DFT results

DFT (LDA) predicts that Cd2AsBr (space group #160) has a cell volume V (hexagonal axes) of 349.8 Å³ and a number of atoms in the cell of 12.
r²SCAN+rVV10 gives TiPbLa$_2$O$_6$ (space group R$\bar{3}$, No. 148) a cell volume V (hexagonal axes) of 442.3 Å³ and a number of formula units Z of 3.
DFT (r2SCAN) predicts that Mo$_2$Cu$_3$O$_9$ (space group P$\bar{1}$, No. 2) has a cell volume V (28 atoms) of 376.3 Å³.
DFT-PBEsol predicts that NiAs-type BiRh (space group P6$_3$/mmc, No. 194) has a cell volume V (4 atoms) of 87.06 Å³ and a volume per atom of 21.76 Å³.
vdW-DF3-opt2 gives MgSO3 (space group R-3) a cell volume V (hexagonal axes) of 369.9 Å³ and a number of formula units Z of 6.
PET-OMat-S (machine-learned potential) predicts that beta-Hg (remark: doubtful: it relaxed to a cell whose proportions differ from the given one's by over 8%) has a cell volume V of 60.30 Å³ and a number of atoms in the cell of 2.
DFT (r2SCAN) predicts that CdCa$_5$ (space group P4/mmm, No. 123) has a cell volume V of 228.0 Å³, a number of formula units Z of 1 and a volume per atom of 38.01 Å³.
r²SCAN+D3(BJ) gives SnS2 (space group R-3m) a cell volume V (hexagonal axes) of 208.6 Å³, a number of formula units Z of 3 and a volume per atom of 23.18 Å³.
DFT (r2SCAN) gives Sr4SbPBr2 (space group I-4m2) a cell volume V (Z = 2) of 548.1 Å³.
r²SCAN+U predicts that MoCuBa$_2$O$_6$ (space group Cmc2$_1$, No. 36) has a cell volume V of 558.8 Å³ and a number of atoms in the cell of 40.
DFT-PBEsol predicts that CuCsTe (space group P2$_1$/m, No. 11) has a cell volume V of 242.6 Å³ and a number of atoms in the cell of 6.
r²SCAN+rVV10 predicts that RhSiSe$_3$Cl (space group P2$_1$/m, No. 11) has a cell volume V (12 atoms) of 286.0 Å³.
r²SCAN+SOC gives W5Au (space group Cmmm) a cell volume V of 192.9 Å³ and a number of atoms in the cell of 12.
DFT (r2SCAN) gives V$_4$SiC$_3$ (space group P6$_3$/mmc, No. 194) a cell volume V of 161.3 Å³ and a number of atoms in the cell of 16.
r²SCAN+rVV10 gives Nb$_3$Bi$_2$S$_6$ (space group P6$_3$/mcm, No. 193) a cell volume V of 495.9 Å³ and a number of formula units Z of 2.
HISS gives BaCu2Ge (space group P63/mmc) a cell volume V (Z = 2) of 179.1 Å³.